UHICl (R3m, No. 160) was studied in r2SCAN+rVV10, where its conduction-band effective mass parallel to the ab plane equals 1.8 m_e and its conduction-band effective mass along c equals 43 m_e.
Within r2SCAN+rVV10, Rb$_2$Al$_2$P$_2$S$_9$ (Pmn2$_1$, No. 31) is found to have an electron effective mass along [100] of 0.57 m_e, a conduction-band effective mass along c of 5.9 m_e and a b-axis electron effective mass of 21 m_e.
Within r2SCAN, Na$_3$Tl$_3$SnO$_8$ (R$\bar{3}$m, No. 166) is found to have a conduction-band effective mass parallel to the ab plane of 0.28 m_e and a conduction-band effective mass along c of 0.39 m_e.
C$_{11}$H$_{10}$O$_5$ (P2$_1$, No. 4) was studied in r2SCAN+rVV10, where its b-axis electron effective mass equals 5.4 m_e and its m$_e$* at 3° from a equals 32 m_e.
TlCoGaO$_4$ (Imma, No. 74) was studied in r2SCAN+U, where its conduction-band effective mass along c equals 0.20 m_e, its electron effective mass along [100] equals 0.20 m_e and its b-axis electron effective mass equals 0.23 m_e.
Within r2SCAN+rVV10, GeN$_2$Br$_2$ (C2/m, No. 12) is found to have a b-axis electron effective mass of 0.31 m_e, an electron effective mass along [100] of 0.31 m_e and an electron effective mass perpendicular to the ab plane of 23 m_e.
CaLa$_2$CoO$_6$ (P2$_1$/c, No. 14) was studied in r2SCAN+U, where its b-axis electron effective mass equals 11 m_e, its electron effective mass along [100] equals 12 m_e and its electron effective mass perpendicular to the ab plane equals 20 m_e.
Cs$_3$PtO$_2$ (Pnnm, No. 58) was studied in r2SCAN+rVV10, where its electron effective mass along [100] equals 4.1 m_e, its conduction-band effective mass along c equals 6.1 m_e and its b-axis electron effective mass equals 32 m_e.
Within r2SCAN, CuIrTaO6 (P42nm) is found to have a conduction-band effective mass parallel to the ab plane of 2.1 m_e and a conduction-band effective mass along c of 3.0 m_e.
Cs$_3$Al$_2$F$_9$ (P6$_3$/mmc, No. 194) was studied in r2SCAN, where its conduction-band effective mass parallel to the ab plane equals 0.51 m_e and its conduction-band effective mass along c equals 0.45 m_e.
Within r2SCAN+rVV10, C18H12Br2N2Pd (P-1) is found to have an electron effective mass at 5° from the c axis of 2.3 m_e, an effective mass of electrons (8° from the normal to the a–c plane) of 10 m_e and a conduction-band effective mass 5° off the bc-plane normal of 33 m_e.
Cs₂ThBr₈ (C2/m, No. 12) was studied in r2SCAN+rVV10, where its m$_e$* at 3° from a equals 4.0 m_e and its electron effective mass at 3° from c* equals 39 m_e.
monoclinic K$_2$SnCl$_6$ was studied in r2SCAN+rVV10, where its b-axis electron effective mass equals 0.68 m_e, its electron effective mass perpendicular to the ab plane equals 0.69 m_e and its electron effective mass along [100] equals 0.79 m_e.
Within r2SCAN+U, ErCrTeO$_6$ (P$\bar{3}$1c, No. 163) is found to have a conduction-band effective mass parallel to the ab plane of 0.80 m_e and a conduction-band effective mass along c of 1.0 m_e.
Within r2SCAN, orthorhombic NbO(PO$_4$) (Pnma, No. 62) is found to have a b-axis electron effective mass of 0.35 m_e, a conduction-band effective mass along c of 24 m_e and an electron effective mass along [100] of 38 m_e.
AlSnO(BO3) (Pnma) was studied in r2SCAN, where its b-axis electron effective mass equals 1.0 m_e, its conduction-band effective mass along c equals 1.8 m_e and its electron effective mass along [100] equals 2.7 m_e.
C$_{15}$H$_{13}$N$_5$O$_2$ (Pc, No. 7) was studied in r2SCAN+rVV10, where its b-axis electron effective mass equals 2.0 m_e and its electron effective mass along [100] equals 8.2 m_e.
Within r2SCAN, Th(SO$_4$)(TeO$_3$) (P2$_1$/c, No. 14) is found to have a b-axis electron effective mass of 3.0 m_e, a m$_e$* at 4° from a of 4.9 m_e and an electron effective mass at 4° from c* of 10 m_e.
Within r2SCAN+rVV10, KLi$_2$OsBr$_8$ (P$\bar{1}$, No. 2) is found to have an electron effective mass at 18° from c* of 11 m_e, an effective mass of electrons at an angle of 15° to [110] of 18 m_e and an effective mass of electrons at an angle of 16° to [1$\bar{1}$1] of 40 m_e.
Ca$_2$TeS (P6$_3$/mmc, No. 194) was studied in r2SCAN+rVV10, where its conduction-band effective mass parallel to the ab plane equals 0.44 m_e and its conduction-band effective mass along c equals 0.62 m_e.
FrPbF$_3$ (R3c, No. 161) was studied in r2SCAN, where its conduction-band effective mass parallel to the ab plane equals 0.92 m_e and its conduction-band effective mass along c equals 0.65 m_e.